First-principles data

When C2H9MnNO7P2 (Cc) is calculated with r2SCAN+U+rVV10, the energy above hull is 96 meV/atom and the density is 2.43 g/cm³. We ran DFT (r2SCAN) on Ti4NbNi4P4 (I4/m, No. 87) and found that its field gradient Vzz (P) is 0.58 ×10²¹ V/m² and its field gradient's asymmetry (P) is 0.04. We ran DFT (r2SCAN) on an aluminum–lanthanum defect pair (AlHf–LaHf) in ferroelectric orthorhombic HfO2 and found that its metastable transition level above valence band (-1/-2) is 0.66 eV. When Ca6Mg2N (Fm-3m, No. 225) is calculated with PET-OMat-S (machine-learned potential), the longitudinal speed of sound in a polycrystal is 4.702 km/s, the transverse speed of sound in a polycrystal is 2.415 km/s and the elastic Debye temperature is 257.5 K. When antimony at the tin position (SbSn) in Ag2MgSnS4 (I-4, No. 82) (in the growth limit that most favours this defect) is calculated with r2SCAN with HSE06 band edges, the formation energy with Fermi level in mid gap is 0.70 eV. We ran DFT (LDA) on VZn3 (P6_3/mmc, No. 194) (remark: doubtful: it includes the strain energy of another functional's geometry) and found that its energy relative to the Pm-3m structure is 100.2 meV/atom. We ran DFT (r2SCAN) on Li12Mg3Si4 (I-43d) and found that its root-mean-square Fermi velocity is 3.77 10⁵ m/s, its plasma frequency along a is 1.39 eV, its plasma frequency along b is 1.39 eV and its plasma frequency along c is 1.39 eV. We ran DFT (r2SCAN) on Zr3Ir7Si4 (C2/m, No. 12) and found that its bulk modulus is 249 GPa.